First-principles data

We ran DFT (r2SCAN) on a (001)-oriented NiPd3Si4 surface (No. 11) (Si termination above Pd, Pd, Si, Si and Ni) and found that its surface energy σ is 1.63 J m⁻².

We ran DFT (r2SCAN) on a (100)-oriented BP3O6N2 surface (No. 1) (remark: may be polar) and found that its surface energy σ is 1.16 J m⁻².

When the (112) surface of Ti2Co2GeTe (P-4m2) (no spin) is calculated with DFT (r2SCAN), the surface energy σ is 1.89 J m⁻².

We ran DFT (r2SCAN) on the (0001) surface of PbGa2Al3TaO11 (P63mc) and found that its surface energy σ is 0.78 J m⁻².

We ran DFT (r2SCAN) on a (001)-oriented K2GeH2 surface (No. 2) and found that its surface energy σ is 0.12 J m⁻².

When a (111)-oriented Sr2RuTaO6 surface (No. 123) is calculated with DFT (r2SCAN), the surface energy σ is 1.25 J m⁻².

We ran DFT (r2SCAN) on a (111)-oriented W5Si3-type Cr5Si3 surface and found that its surface energy σ is 1.92 J m⁻².

When the (10-12) surface of Li3Tm4Te8 (P-3m1) is calculated with r2SCAN+rVV10, the surface energy σ is 0.53 J m⁻².

When a (213)-oriented Cu3NbO4 surface (No. 121) is calculated with DFT (r2SCAN) (remark: perhaps lowered by a distortion), the surface energy σ is 0.40 J m⁻².

We ran DFT (PBEsol) on a (100)-oriented Ag2CuInS4 surface (No. 82) (8.4-Å-thick slab) and found that its surface energy σ is 0.44 J m⁻².

When a (110)-oriented LuCr2Ga4 surface (No. 139) is calculated with DFT (PBEsol) (remark: perhaps lowered by a distortion), the surface energy σ is 1.54 J m⁻².

We ran r2SCAN+U on the (010) surface of Mn2CrSbO6 (P21/c) (ending in 2 O over MnO) and found that its surface energy σ is 1.59 J m⁻².

We ran DFT (r2SCAN) on a (100)-oriented BaCu2Zn9 surface (No. 141) and found that its surface energy σ is 1.07 J m⁻².

We ran r2SCAN+rVV10 on a (100)-oriented C2H8Cl2CuN4 surface (No. 15) (CuNCl termination above N) and found that its surface energy σ is 0.36 J m⁻².

We ran DFT (r2SCAN) on the (01-14) surface of BiHgO3 (R-3c) and found that its surface energy σ is 0.39 J m⁻².

When a (101)-oriented orthorhombic SZO surface (No. 62) is calculated with r2SCAN+rVV10, the surface energy σ is 1.44 J m⁻².

We ran DFT (r2SCAN) on a (102)-oriented Pr3CuSi2 surface (No. 62) and found that its surface energy σ is 1.03 J m⁻².

We ran DFT (r2SCAN) on the (01-12) surface of RbCr3O8 (P-3) and found that its surface energy σ is 0.39 J m⁻².

We ran r2SCAN+rVV10 on a (111)-oriented Ba2LaBiO6 surface (No. 12) and found that its surface energy σ is 1.08 J m⁻².

We ran DFT (r2SCAN) on a (210)-oriented Tl2ZnO4 surface (No. 227) and found that its surface energy σ is 0.80 J m⁻².

When a (112)-oriented DyPt2Ge2 surface (No. 129) (PtGe termination above Dy2Pt2Ge2) is calculated with DFT (r2SCAN), the surface energy σ is 0.98 J m⁻².

We ran r2SCAN+rVV10 on the (011) surface of Li4SnSe4 (Pnma) and found that its surface energy σ is 0.39 J m⁻².

When a (101)-oriented RhCu4Zn5 surface (No. 123) (11.6-Å-thick slab) is calculated with DFT (r2SCAN), the surface energy σ is 1.72 J m⁻².

When a (10-14)-oriented Ba3SrNb2O9 surface (No. 176) (2 O termination above O) is calculated with DFT (r2SCAN), the surface energy σ is 0.76 J m⁻².

We ran DFT (r2SCAN) on a (11-20)-oriented NaLiBe2P2 surface (No. 164) (5.5-Å-thick slab) and found that its surface energy σ is 1.00 J m⁻².

When the (10-11) surface of RhAlSi6 (R-3) is calculated with DFT (r2SCAN), the surface energy σ is 1.43 J m⁻².

When a (001)-oriented ordered Hf0.8Zr0.2C surface (No. 87) (9.2-Å-thick slab) is calculated with DFT (r2SCAN), the surface energy σ is 1.87 J m⁻².

We ran DFT (r2SCAN) on the (21-1) surface of BiAsO4 (P21/c) and found that its surface energy σ is 0.45 J m⁻².

When a (103)-oriented bismuth copper oxytelluride surface (No. 129) is calculated with DFT (r2SCAN), the surface energy σ is 0.44 J m⁻².

We ran SevenNet-l3i5 (machine-learned potential) on a (110)-oriented CoPt2Ni surface (No. 123) (5.7-Å-thick slab) and found that its surface energy σ is 2.11 J m⁻².

We ran DFT (r2SCAN) on a (40-1)-oriented LaAu2In3 surface (No. 12) (remark: perhaps lowered by a distortion) and found that its surface energy σ is 0.86 J m⁻².

We ran r2SCAN+rVV10 on a (0001)-oriented surface of rucklidgeite (PbBi2Te4) and found that its surface energy σ is 0.15 J m⁻².